According to HSE06, In4SiS3 (Cmmm) has a N(E) within ~0.4 eV of E_F of 0.255 states/eV per atom. According to SevenNet-0 (machine-learned potential), LaCu2BiO2S2 (Cmm2) has an E_f of -1.4 eV atom⁻¹. At the r2SCAN level, Cu2NiSn3S8 (R-3m) shows a 5p-projected electron count per Sn site in the occupied bands of 2.0, a 3p-projected electron count per S site in the occupied bands of 4.7 and a S 3p-band center vs. VBM (occupied states) of -3.38 eV. According to HSE06, a W dopant on a Ta site (WTa) in BiTa7O19 (P-6c2) (Wyckoff position 2c at (1/3, 2/3, 0)) has a (0/+) CTL above the VBM of 3.27 eV, a (0/+) CTL below the CBM of 1.15 eV, a (-/0) CTL above the VBM of 3.70 eV, a (-/0) CTL below the CBM of 0.72 eV, a (2-/-) CTL above the VBM of 4.11 eV and a (2-/-) CTL below the CBM of 0.31 eV. According to r2SCAN+U shifted to the HSE06 gap, PaTaVO6 (P-31c) has a long-wavelength limit of the optical refractive index n_∞ of 2.21, an optical permittivity ε_opt of 4.88, a refractive index at 589 nm of 2.35, a birefringence Δn at long wavelengths of 0.218, a birefringence Δn at 589 nm of 0.234 and an absorption threshold for vertical transitions at α = 1 μm⁻¹ of 2.57 eV. According to r2SCAN, Ba2Lu2O5 (Ima2) has a mean Bader effective charge Q_B of Ba of 1.53 e, a mean Bader effective charge Q_B of Lu of 2.10 e and a mean Bader effective charge Q_B of O of -1.45 e. According to LDA, SrZnSbH (P3m1) has a calculated E_g^dir of 1.523 eV. According to r2SCAN + spin-orbit coupling, Mg2MoNi9 (R3m) has a MAE per unit volume of -0.024 MJ/m³, a MAE of -0.0021 meV per magnetic atom and a magnetization due to electron spin of 0.13 T. At the r2SCAN level, a neutral B interstitial in ZrCrB (P4/nmm) (24-atom cell, from the pure elements) shows a ΔE_f of 1.0 eV. According to r2SCAN + spin-orbit coupling, electrons in the conduction band of CdIn4P4Se (R3m) has a (S²σ/τ)_max at room temperature of 1.1 ×10¹⁰ W/(m K² s), a (S²σ/τ)_max at T = 600 K of 3.0 ×10¹⁰ W/(m K² s) and a (S²σ/τ)_max at T = 900 K of 5.3 ×10¹⁰ W/(m K² s). At the PBEsol level, hcp cadmium metal (P63/mmc) ([11-20] axis strained uniaxially by -0.75%) shows a N(E) within ~0.2 eV of E_F of 0.285 states/eV per atom, a Drude plasma energy ħω_p averaged over directions of 8.112 eV, a ΔE vs. the undeformed cell of 0.250 meV atom⁻¹ and a uniaxial stress (+ tensile, − compressive) of -0.372 GPa. According to HSE06 + spin-orbit coupling, electrons in Na2HgPb (F-43m) has a thermoelectric power (TEP) at 600 K with doping of 1e+18 per cubic centimetre of -47 μV K⁻¹, a thermoelectric power (TEP) at 600 K with doping of 1e+19 per cubic centimetre of -47 μV K⁻¹, a thermoelectric power (TEP) at 600 K with doping of 1e+20 per cubic centimetre of -51 μV K⁻¹ and a thermoelectric power (TEP) at 600 K with doping of 1e+21 per cubic centimetre of -59 μV K⁻¹.